Simulation summary

Meep, on r²SCAN with the gap of HSE06 predicts that SrNb2N4 (space group P21/c) has a 193 nm extinction ratio as a wire-grid polarizer of 36.6 dB and a WGP transmittance at 193 nm of 27 %.
Meep, on r²SCAN with the gap of HSE06 predicts that SrZnOSe (space group R3m) has a 193 nm extinction ratio as a wire-grid polarizer of 39.5 dB and a WGP transmittance at 193 nm of 27 %.